DFT results

crystal; space group; theory; result
gamma-MgH2; Pbcn; r²SCAN; "conduction-band density-of-states effective mass 0.91 m₀; CB effective density of states at 300 K 2.2e+19 cm⁻³; CB1–CB2 separation 0.49 eV; hole effective mass mp* 1.2 m₀; valence-band density-of-states effective mass 1.3 m₀; Nv at 300 K 3.8e+19 cm⁻³"
CaEuH2Cl2; P4mm; r²SCAN; "conduction-band density-of-states effective mass 0.45 m₀; CB effective density of states at 300 K 7.7e+18 cm⁻³; energy separation to the next conduction band of the same spin 1.03 eV; energy of the opposite-spin conduction band minimum above the CBM 0.20 eV; valence-band density-of-states effective mass 36 m₀; Nv at 300 K 5.5e+21 cm⁻³"
RbK2Tl2Cl5; Immm; r²SCAN+rVV10; "conduction-band density-of-states effective mass 2.1 m₀; CB effective density of states at 300 K 7.8e+19 cm⁻³; CB1–CB2 separation 0.43 eV; hole effective mass mp* 0.99 m₀; valence-band density-of-states effective mass 3.4 m₀; Nv at 300 K 1.6e+20 cm⁻³"
Rb3Nb2S11; P2_1/c; r²SCAN+rVV10; "conduction-band density-of-states effective mass 7.1 m₀; CB effective density of states at 300 K 4.7e+20 cm⁻³; CB1–CB2 separation 0.00 eV; hole effective mass mp* 8.2 m₀; valence-band density-of-states effective mass 5.5 m₀; Nv at 300 K 3.2e+20 cm⁻³"
Cs2HF; R-3m; r²SCAN+rVV10; "conduction-band density-of-states effective mass 1.3 m₀; CB effective density of states at 300 K 3.7e+19 cm⁻³; CB1–CB2 separation 0.00 eV; hole effective mass mp* 9.6 m₀; valence-band density-of-states effective mass 21 m₀; Nv at 300 K 2.5e+21 cm⁻³"
C15H10Cl3NO2; P-1; r²SCAN+rVV10; "conduction-band density-of-states effective mass 8.5 m₀; CB effective density of states at 300 K 6.3e+20 cm⁻³; CB1–CB2 separation 0.09 eV; hole effective mass mp* 28 m₀; valence-band density-of-states effective mass 12 m₀; Nv at 300 K 1.1e+21 cm⁻³"
Rb3Pu(PO4)2; C2/m; r²SCAN; "conduction-band density-of-states effective mass 13 m₀; CB effective density of states at 300 K 1.2e+21 cm⁻³; energy separation to the next conduction band of the same spin 0.00 eV; energy of the opposite-spin conduction band minimum above the CBM 1.42 eV; valence-band density-of-states effective mass 24 m₀; Nv at 300 K 2.9e+21 cm⁻³"
Ba6Y2PtRu3O18; P3m1; r²SCAN; "conduction-band density-of-states effective mass 5.2 m₀; CB effective density of states at 300 K 2.9e+20 cm⁻³; energy separation to the next conduction band of the same spin 0.16 eV; hole effective mass mp* 9.5 m₀; valence-band density-of-states effective mass 5.7 m₀; Nv at 300 K 3.4e+20 cm⁻³"
CdBeTe2; Pna2_1; r²SCAN+rVV10; "conduction-band density-of-states effective mass 1.2 m₀; CB effective density of states at 300 K 3.2e+19 cm⁻³; CB1–CB2 separation 0.01 eV; hole effective mass mp* 0.67 m₀; valence-band density-of-states effective mass 0.87 m₀; Nv at 300 K 2.1e+19 cm⁻³"
Na4Zr3S8; R-3m; r²SCAN; "conduction-band density-of-states effective mass 1.7 m₀; CB effective density of states at 300 K 5.5e+19 cm⁻³; CB1–CB2 separation 0.00 eV; hole effective mass mp* 1.4 m₀; valence-band density-of-states effective mass 3.8 m₀; Nv at 300 K 1.9e+20 cm⁻³"
RbGdBeF6; P2_1/m; r²SCAN; "conduction-band density-of-states effective mass 50 m₀; CB effective density of states at 300 K 8.8e+21 cm⁻³; energy separation to the next conduction band of the same spin 0.00 eV; energy of the opposite-spin conduction band minimum above the CBM 1.43 eV; hole effective mass mp* 17 m₀; valence-band density-of-states effective mass 8.8 m₀"
RbFeTiS3; Cmcm; r²SCAN; "conduction-band density-of-states effective mass 3.2 m₀; CB effective density of states at 300 K 1.4e+20 cm⁻³; energy separation to the next conduction band of the same spin 0.00 eV; hole effective mass mp* 1.3 m₀; valence-band density-of-states effective mass 5.0 m₀; Nv at 300 K 2.8e+20 cm⁻³"
Na2Mg2O3; P21/c; r²SCAN; "conduction-band density-of-states effective mass 0.39 m₀; CB effective density of states at 300 K 6e+18 cm⁻³; CB1–CB2 separation 3.67 eV; hole effective mass mp* 3.8 m₀; valence-band density-of-states effective mass 10 m₀; Nv at 300 K 8.2e+20 cm⁻³"
Na3La2CeTe6; C2/m; r²SCAN+rVV10; "conduction-band density-of-states effective mass 9.3 m₀; CB effective density of states at 300 K 7.1e+20 cm⁻³; energy separation to the next conduction band of the same spin 0.00 eV; valence-band density-of-states effective mass 20 m₀; Nv at 300 K 2.2e+21 cm⁻³; energy offset ΔE to the next same-spin valence band 0.78 eV"
Sc3RhS6; R-3; r²SCAN; "conduction-band density-of-states effective mass 2.5 m₀; CB effective density of states at 300 K 9.6e+19 cm⁻³; CB1–CB2 separation 0.26 eV; hole effective mass mp* 1.1 m₀; valence-band density-of-states effective mass 1.7 m₀; Nv at 300 K 5.6e+19 cm⁻³"
beta-SrNH; -; r²SCAN; "conduction-band density-of-states effective mass 1.1 m₀; CB effective density of states at 300 K 2.9e+19 cm⁻³; CB1–CB2 separation 0.00 eV; hole effective mass mp* 1.0 m₀; valence-band density-of-states effective mass 1.3 m₀; Nv at 300 K 3.6e+19 cm⁻³"